DFT results

| Crystal | Symmetry | System | Method | Remark | Result |
|---|---|---|---|---|---|
| La3Cu4Ge4 | Immm | (121) surface | RPBE | relaxed again to a volume 8% larger than its try's | DFT-RPBE adsorption energy E_ads of H -0.39 eV |
| TiNbPt8 | R-3m | (0001) surface | RPBE | - | DFT-RPBE adsorption energy E_ads of H -0.28 eV; RPBE-calculated adsorption energy E_ads for OH 1.07 eV; RPBE-calculated ΔE_ads(H) − ΔE_ads(OH) -1.35 eV |
| ErNiSi3 | #65 | (131) face | RPBE | - | DFT-RPBE adsorption energy E_ads of H -0.06 eV; RPBE-calculated adsorption energy E_ads for CH3 0.46 eV; RPBE-calculated ΔE_ads(H) − ΔE_ads(CH3) -0.52 eV |
| HfTiN2 | #59 | (010) face | RPBE | - | DFT-RPBE adsorption energy E_ads of H -0.15 eV |
| TmRhSb | #62 | (101) face | RPBE | - | DFT-RPBE adsorption energy E_ads of H -0.41 eV; RPBE-calculated adsorption energy E_ads for CH3 0.62 eV; RPBE-calculated ΔE_ads(H) − ΔE_ads(CH3) -1.03 eV |
| Re2C | #194 | (10-10) face | RPBE | - | DFT-RPBE adsorption energy E_ads of H -0.69 eV |
| NaCl-type zirconium monoarsenide | - | (110) face | RPBE | - | DFT-RPBE adsorption energy E_ads of H -0.66 eV |
| beta-Pd2As | - | (11-21) face | RPBE | - | DFT-RPBE adsorption energy E_ads of H -0.16 eV; DFT-RPBE adsorption energy E_ads of S -0.30 eV; difference in energy of adsorption (H minus S) at the GGA-RPBE level 0.14 eV |